| Compound | Space group | System | Theory | Remark | Result |
|---|---|---|---|---|---|
| Na$_3$MoO$_3$F$_3$ | #146 | - | r2SCAN with the gap of HSE06, with independent particles | - | film's extinction coefficient k at 532 nm 0.00; film's refractive index n at 532 nm 1.72 |
| Pt$_2$IrO$_6$ | #12 | - | HSE06 | - | computed band gap 1.68 eV |
| HfFeIrAl | #216 | electrons as charge carriers | r2SCAN+SOC | The undoped crystal's own electrons and holes change the coefficient by 10 μV/K or more up to 10¹⁹ per cm³ at 600 K and up to 10²⁰ at 900 K, and the second set's often at heavier doping and lower temperature too. Those values, of which some even have their sign reversed, hang on the gap, and on giving electrons and holes the same relaxation time. HSE06 gives these bands a gap of 1.40 eV | highest power factor over relaxation time (300 K) 44 ×10¹⁰ W/(m K² s); highest power factor over relaxation time (600 K) 92 ×10¹⁰ W/(m K² s); highest power factor over relaxation time (900 K) 130 ×10¹⁰ W/(m K² s) |
| K$_2$TaH$_7$ | #15 | - | r2SCAN | - | energy above hull 0.0 meV/atom; cohesive energy 2.92 eV/atom; density 3.90 g/cm³; formation energy with spin-orbit coupling -0.314 eV/atom |
| BaCoRhGe$_2$ | #119 | - | PBEsol | - | lowest optical phonon at the zone centre (negative if imaginary) 102.3 cm⁻¹; resistivity from phonons at 300 K (in the basal plane) 30.87 μΩ cm; resistivity from phonons at 300 K (along c) 13.06 μΩ cm; electron-phonon coupling constant λ 0.165; electrons' mean free path at 300 K 13.53 nm |
| LaMn$_2$GeN | #63 | - | HSE06 | - | computed band gap 0.00 eV |
| Y$_4$Mg$_3$In | #166 | - | r2SCAN | - | electron phonon coupling lambda 0.29; three lowest branches share of lambda 21 %; superconducting temperature 0.00 K; superconducting temperature anisotropic 0.00 K; Sommerfeld coefficient with phonon enhancement 22 mJ/(K² mol of formula units); states of both spins at Fermi level 0.89 per eV per atom |
| Zr$_6$CuO | #2 | - | r2SCAN | - | interband ε2 (0.5 eV) 64; interband ε2 (0.75 eV) 46; interband ε2 (1 eV) 38; interband ε2 (1.25 eV) 32; interband ε2 (1.5 eV) 28; interband ε2 (2 eV) 23 |
| Ca$_2$MgZn$_6$ | #164 | - | r2SCAN | - | field gradient Vzz (Ca) 0.15 ×10²¹ V/m²; field gradient's asymmetry (Ca) 0.00; quadrupole coupling size (Ca) 0.150 MHz; highest NQR line (Ca) 0.032 MHz; field gradient Vzz (Mg) 0.09 ×10²¹ V/m²; field gradient's asymmetry (Mg) 0.00 |
| TaRuSb | F-43m | Ge on Sb's site, in the growth that favours it most | r2SCAN with HSE06 band edges | - | formation energy with Fermi level in mid gap 0.41 eV |
| CeNi | #63 | +1% uniaxial strain along [010] | PBEsol | - | density of states within about 0.2 eV of the Fermi level 2.180 states/eV per atom; mean Fermi velocity 1.641 10⁵ m/s; energy relative to the unstrained cell 0.134 meV/atom; uniaxial stress, positive in tension 0.309 GPa |
| MnGaGe | #129 | - | HSE06 | - | lowest optical phonon at the zone centre (negative if imaginary) 81.55 cm⁻¹ |
| W3Fe | Cmmm | - | r2SCAN | - | absorption of a small sphere in water (400 to 700 nm) 11 μm²/μm³; absorption of a small sphere in water (700 to 1350 nm) 4.4 μm²/μm³ |
| ordered Mg$_{0.5}$Zn$_{0.5}$In | #160 | - | r2SCAN | - | formation energy 0.02 eV/atom |
| Si$_3$C | #160 | - | r2SCAN+rVV10 | - | density of states within about 0.2 eV of the Fermi level 0.158 states/eV per atom; mean Fermi velocity 6.373 10⁵ m/s |
| R-3m Sr2NI(0001) on I4/mmm Ba2HfS4(110) | - | - | r2SCAN+rVV10 | - | work of separation 0.53 J/m²; shortest distance across 3.00 Å; interface dipole 0.32 eV |
| FeSn$_4$ | #123 | - | r2SCAN | metallic, and in good metals electrons carry most of the heat | bulk over shear modulus 1.63; longitudinal sound speed 3.87 km/s; transverse sound speed 2.25 km/s; mean sound speed 2.49 km/s; Debye temperature 257 K; minimum lattice thermal conductivity 0.56 W/(m K) |
| MgZnPtO$_4$ | #74 | - | r2SCAN+SOC | - | valence spin splitting 0.00 meV; valence spin splitting coefficient α 0.00 eV Å; conduction spin splitting 0.00 meV; conduction spin splitting coefficient α 0.00 eV Å |
| ZrNbPd$_{14}$ | #123 | - | r2SCAN | - | electrons per atom (filled shells, Zr 4d) 2.7; band centre from the Fermi level (filled shells, Zr 4d) -3.24 eV; electrons per atom (filled shells, Nb 4d) 3.9; band centre from the Fermi level (filled shells, Nb 4d) -3.24 eV; electrons per atom (filled shells, Pd 4d) 9.3; band centre from the Fermi level (filled shells, Pd 4d) -2.73 eV |
| Ca$_8$Rh$_2$Sn | #12 | - | r2SCAN | - | wavelength (dip in reflectance) 460 nm; reflectance (dip in reflectance) 42 % |
| La$_2$Zn$_6$Ge$_3$ | #189 | electrons as charge carriers | HSE06+SOC | - | highest power factor over relaxation time (300 K) 7.3 ×10¹⁰ W/(m K² s); highest power factor over relaxation time (600 K) 16 ×10¹⁰ W/(m K² s); highest power factor over relaxation time (900 K) 21 ×10¹⁰ W/(m K² s) |
| Nb$_4$N$_5$ | #87 | - | r2SCAN | - | superconducting gap 3.6 meV; gap spread 75 %; London penetration depth 70 nm; coherence length 14 nm; Sommerfeld coefficient with phonon enhancement 13 mJ/(K² mol of formula units); states of both spins at Fermi level 0.19 per eV per atom |
| inverse spinel Mg$_2$SnO$_4$ | #74 | vanadium incorporated on the Sn sublattice | r2SCAN with HSE06 band edges | - | transition level above valence band (+1/0) 2.00 eV; transition level below conduction band (+1/0) 2.48 eV; transition level above valence band (0/-1) 3.91 eV |
| Ta$_2$MoS$_2$Se$_4$ | #156 | - | r2SCAN | - | reflectance at 589 nm 33.62 %; refractive index at 589 nm 3.644; extinction coefficient at 589 nm 0.625; refractive index at 193 nm 2.093; extinction coefficient at 193 nm 2.353 |